zircon-type NbBO4; r2SCAN shifted to the HSE06 gap; refractive index at long wavelengths 2.23; electronic permittivity 4.99; refractive index at 589 nm 2.30; birefringence at long wavelengths 0.075; birefringence at 589 nm 0.068; Abbe number 27